crystal, symmetry, functional, average distance from Na to its 6 nearest neighbors [angstrom], average distance from Li to its 6 nearest neighbors [angstrom]
LiNaSe3Zr, C2/m, r2SCAN meta-GGA, 2.937, 2.843